DFT results

| compound | symmetry | system | method | result |
|---|---|---|---|---|
| MgNiSnO4 | P4122 | - | DFT-r2SCAN | mass per unit volume 5.52 g/cc; energy above the convex hull of competing phases 10 meV/atom; atomisation energy per atom 4.96 eV/atom |
| Ga1 N5 Sr6 | #193 | - | HSE06 with spin–orbit coupling | intrinsic S at T = 900 K (DOS scattering model) -636 μV/K |
| Al1 La2 Ni2 | #127 | - | DFT-r2SCAN | ε2^inter(0.5 eV) 79; ε2^inter(0.75 eV) 59; ε2^inter(1 eV) 37; ε2^inter(1.25 eV) 29; ε2^inter(1.5 eV) 26; ε2^inter(2 eV) 21 |
| Ag2 In1 Ti3 | #123 | - | SevenNet-0 (machine-learned potential) | maximum zone-centre phonon frequency ω_max of the modelled cell 217.2 cm⁻¹ |
| Ag1 Ba1 F6 Rh1 | #149 | - | DFT-r2SCAN | EFG Vzz (Ag) 5.30 ×10²¹ V/m²; ηQ(Ag) 0.00; EFG Vzz (Ba) -0.50 ×10²¹ V/m²; ηQ(Ba) 0.00; Ba quadrupolar coupling magnitude 2.87 MHz; highest nuclear quadrupole resonance frequency of barium 1.44 MHz |
| Te5 V1 Y2 | #55 | - | r²SCAN+rVV10 | largest atom-resolved magnetic moment 2.01 Bohr magnetons; volume magnetization μ0M 0.00 T; absolute value of the spin polarization at EF 0.00 %; energy of the lowest non-ferromagnetic order relative to the ferromagnetic state -16 meV per magnetic atom |
| Rb3PoF | Pm-3m | - | DFT-PBEsol | me* 0.19 mₑ |
| Ca4IrIn | C2/c | - | DFT-r2SCAN | worst-axis resistivity scaling figure of merit ρ0 × λ 44.2 ×10⁻¹⁶ Ω m² |
| BaZrO3(100) grown on InBr(010) | - | - | r²SCAN+rVV10 with HSE06 band edges | VBM of BaZrO3 relative to InBr -2.46 eV; CBM of BaZrO3 relative to InBr 0.915 eV |
| Cu1 Rh1 Se4 Sn1 | #74 | - | DFT-r2SCAN | b-axis hole effective mass 0.76 mₑ; a-axis hole mass mh,a 1.0 mₑ; effective hole mass along the crystallographic c axis 1.4 mₑ |
| Cr(SeO3)F | P-1 | - | r²SCAN+U | Néel temperature TN 37 K; mean-field ordering temperature 76 K; asymptotic Curie temperature -52 K; width of the magnon spectrum 15 meV; maximum magnon velocity 6.3 km/s; lowest magnon velocity 1.7 km/s |
| Hf1 Ni1 O6 Sr2 | #225 | - | DFT-HSE06 | theoretical bandgap energy 2.3 eV |
| Mg1 O6 Pt3 | #65 | H interstitial defect (H_i) | r²SCAN with HSE06 band edges | charge-state transition level (+/0) referenced to the VBM 1.20 eV; charge-state transition level (+/0) under the CBM 0.13 eV |
| zinc-blende indium phosphide | #216 | pair made of Mg substituting for In and Sn substituting for In (Mg_In–Sn_In) | DFT-HSE06 | pairing energy ((Mg_In-Sn_In)× formed from Mg_In′ + Sn_In•, energy released on pairing) 0.30 eV |
| Co6 Ni1 Si3 Ti2 | #164 | double counting: fixed, bands: pbesol, kelvin: 600 | PBEsol+DMFT at 600 K with a fixed double counting | magnetic-ion PDOS normalized to the total DOS at the poorer DMFT gap edge (0 when the gap is absent or determined by a wide band) 0.00 % |
| titanite-type CaAlTaO5 | - | Li substituting for Ca (Li_Ca), in the growth that favours it most | r²SCAN with HSE06 band edges | energy of defect formation with the Fermi level at the gap centre 0.95 eV |